PBEsol run on Li2CaSiSe4 in I-4 finished: shear modulus (Hill average) = 7.16 GPa, Young's modulus (Hill average) = 19.96 GPa, elastic constant C11 = 39.26 GPa, elastic constant C12 = 23.88 GPa, elastic constant C13 = 28.86 GPa
PET-OMat-S (machine-learned potential) run on Mn4AgAl5 in P4/mmm finished: shear modulus (Hill average) = 61.64 GPa, Young's modulus (Hill average) = 159.1 GPa, elastic constant C11 = 270.4 GPa, elastic constant C12 = 48.90 GPa, elastic constant C13 = 101.0 GPa, elastic constant C33 = 133.9 GPa
PET-OMAD-S (machine-learned potential) run on Y2C3N6 in C2/m finished: shear modulus (Hill average) = 44.70 GPa, Young's modulus (Hill average) = 117.4 GPa, Poisson's ratio (Hill average) = 0.313, longitudinal speed of sound in a polycrystal = 6.762 km/s, transverse speed of sound in a polycrystal = 3.525 km/s, elastic Debye temperature = 506.0 K
PET-OMat-S (machine-learned potential) run on VRh4 in I4/m finished: shear modulus (Hill average) = 124.3 GPa, Young's modulus (Hill average) = 318.2 GPa, elastic constant C11 = 389.1 GPa, elastic constant C12 = 147.9 GPa, elastic constant C13 = 191.7 GPa, elastic constant C33 = 334.6 GPa
SevenNet-l3i5 (machine-learned potential) run on Cu2CdPbSeS3 in P1 finished: shear modulus (Hill average) = 13.11 GPa, Young's modulus (Hill average) = 36.46 GPa, Poisson's ratio (Hill average) = 0.390, longitudinal speed of sound in a polycrystal = 3.630 km/s, transverse speed of sound in a polycrystal = 1.542 km/s, elastic Debye temperature = 181.4 K
PET-OMat-S (machine-learned potential) run on PtPd6Hg in P4/mmm finished: shear modulus (Hill average) = 39.15 GPa, Young's modulus (Hill average) = 108.5 GPa, elastic constant C11 = 183.9 GPa, elastic constant C12 = 145.3 GPa, elastic constant C13 = 143.3 GPa, elastic constant C33 = 186.1 GPa
EAM (force field) run on TiCu2 in Fd-3m finished: shear modulus (Hill average) = 55.15 GPa, Young's modulus (Hill average) = 144.5 GPa, energy relative to the P6/mmm structure = -1.42 meV/atom, Poisson's ratio (Hill average) = 0.310, longitudinal speed of sound in a polycrystal = 5.285 km/s, transverse speed of sound in a polycrystal = 2.775 km/s
PET-OMat-S (machine-learned potential) run on NiAs-type PtSn finished: shear modulus (Hill average) = 38.94 GPa, Young's modulus (Hill average) = 105.5 GPa, elastic constant C11 = 150.0 GPa, elastic constant C12 = 106.7 GPa, elastic constant C13 = 84.12 GPa, elastic constant C33 = 255.8 GPa
PBEsol run on In4Ga3P2As5 in R3m finished: shear modulus (Hill average) = 32.25 GPa, Young's modulus (Hill average) = 82.51 GPa, elastic constant C11 = 107.8 GPa, elastic constant C12 = 39.81 GPa, elastic constant C13 = 35.05 GPa, elastic constant C33 = 126.0 GPa
MACE-MPA-0 (machine-learned potential) run on Hg2MnZnS2Se2 in P1 finished: shear modulus (Hill average) = 15.02 GPa, Young's modulus (Hill average) = 40.75 GPa, Poisson's ratio (Hill average) = 0.357, longitudinal speed of sound in a polycrystal = 3.348 km/s, transverse speed of sound in a polycrystal = 1.580 km/s, elastic Debye temperature = 179.5 K
MACE-MPA-0 (machine-learned potential) run on AgInOS in P2_1/c (remark: doubtful) finished: shear modulus (Hill average) = 19.53 GPa, Young's modulus (Hill average) = 51.47 GPa, Poisson's ratio (Hill average) = 0.318, longitudinal speed of sound in a polycrystal = 3.655 km/s, transverse speed of sound in a polycrystal = 1.889 km/s, elastic Debye temperature = 229.9 K
PET-OMat-S (machine-learned potential) run on Sc6In2N in Fm-3m finished: shear modulus (Hill average) = 52.24 GPa, Young's modulus (Hill average) = 127.4 GPa, elastic constant C11 = 131.3 GPa, elastic constant C12 = 47.78 GPa, elastic constant C44 = 60.66 GPa, Poisson's ratio (Hill average) = 0.219